Simulation summary

Calculations on InGaTeO6 [P321] with r2SCAN, for one domain at 0 K yield an absolute c-axis piezoelectric strain coefficient d<sub>33</sub> of 0.0 pC/N. Calculations on Cs2TcP2 [Ibam] with r2SCAN+rVV10 yield an avg. Bader vol. (Cs) of 38.4 Å3, an avg. Bader vol. (Tc) of 18.4 Å3 and an avg. Bader vol. (P) of 33.0 Å3.